Simulation summary

Calculations on t-zirconium oxide with rigid-ion Morse (force field) (remark: doubtful) yield a unit cell volume (Z = 2) of 66.04 Å³.
Calculations on NbO6Rb2Ta (Fm-3m, no. 225) with WC yield a unit cell volume (40 atoms) of 521.6 Å³.
With DFT (r2SCAN), we obtain for Fe3Rh4Sn (P4/mmm, no. 123) a volume of the conventional unit cell (Z = 1) of 112.6 Å³ and a volume per atom of 14.07 Å³.
Calculations on Zn2Ga2Sn2Sb5P (C2) with DFT (PBEsol) yield a conventional cell volume of 688.5 Å³ and a number of formula units Z of 2.
Calculations on BaCu2GaS4 (I-42m, no. 121) with DFT (r2SCAN) yield a unit cell volume (16 atoms) of 337.5 Å³.
Calculations on Al2PdPt (P4/mmm, no. 123) with DFT (PBEsol) yield a volume of the unit cell of 56.82 Å³, a number of formula units Z of 1 and a volume per atom of 14.21 Å³.
Calculations on AgGe2PdPt4 (Cm, no. 8) with PET-OMAD-S (machine-learned potential) yield a unit cell volume of 243.3 Å³ and a number of formula units Z of 2.
Calculations on Cu4Y3 (R-3, no. 148) with DFT (r2SCAN) yield a unit cell volume (hexagonal axes) of 828.2 Å³ and a number of formula units Z of 6.
Calculations on stannic iodide (P-43m, no. 215) with r2SCAN+rVV10 yield a unit cell volume (Z = 1) of 225.2 Å³ and a volume per atom of 45.04 Å³.
Calculations on In3NiSr (Fmm2, no. 42) with hybrid DFT (HSE06) yield a unit cell volume (Z = 4) of 491.0 Å³.
With PET-OMat-S (machine-learned potential), we obtain for Zn5S4Se (I-4m2) a conventional cell volume (20 atoms) of 417.1 Å³.
Calculations on Sc3Se2Si (C2/c, no. 15) with DFT (r2SCAN) yield a unit cell volume (Z = 4) of 491.8 Å³.
Calculations on high-temperature tetragonal niobyl phosphate with MACE-MPA-0 (machine-learned potential) yield a conventional cell volume of 179.4 Å³ and a number of atoms in the cell of 14.
With DFT (PBEsol), we obtain for β-Ni2P2Th a unit cell volume (10 atoms) of 147.3 Å³ and a volume per atom of 14.73 Å³.
With DFT (r2SCAN), we obtain for CoSi (Pnma) a conventional cell volume (Z = 4) of 91.27 Å³ and a volume per atom of 11.41 Å³.
With DFT (r2SCAN), we obtain for CHf2Zn (Cmcm, no. 63) a unit-cell volume (16 atoms) of 249.3 Å³.
With DFT (r2SCAN), we obtain for AcO2PrTe (Pmmn, no. 59) a unit cell volume of 465.8 Å³ and a number of atoms in the cell of 20.
With PET-OMat-S (machine-learned potential), we obtain for PtAg (P63/mmc) a volume of the unit cell (Z = 2) of 65.65 Å³.
With PET-OMAD-S (machine-learned potential), we obtain for CuAl2-type CuIn2 a unit cell volume of 230.5 Å³, a number of atoms in the cell of 12 and a volume per atom of 19.21 Å³.
Calculations on Ag3CdPt (Cm, no. 8) with hybrid DFT (HSE06) yield a volume of the conventional unit cell of 174.7 Å³ and a number of formula units Z of 2.
Calculations on Zr2TcPd (Fm-3m) with DFT (r2SCAN) yield a cell volume of 288.5 Å³ and a number of formula units Z of 4.
Calculations on LiAl(CN2)2 (C2/c) with DFT (r2SCAN) yield a volume of the conventional unit cell (32 atoms) of 315.8 Å³ and a volume per atom of 9.870 Å³.
Calculations on cubic vanadium(IV) carbide with PET-OMat-S (machine-learned potential) yield a unit cell volume (Z = 4) of 72.05 Å³ and a volume per atom of 9.006 Å³.
Calculations on Cl6MgZr (P-31c, no. 163) with r2SCAN+rVV10 yield a volume of the conventional unit cell of 406.4 Å³, a number of atoms in the cell of 16 and a volume per atom of 25.40 Å³.